MoO2(OH)2·H2O [Pc]
functional: r2SCAN+rVV10
molybdenum electric field gradient (V_zz): -12.1 ×10²¹ V/m²
asymmetry parameter of the electric field gradient at Mo: 0.66
magnitude of e²qQ/h at the Mo site: 6.41 MHz
highest ν_NQR(Mo): 1.79 MHz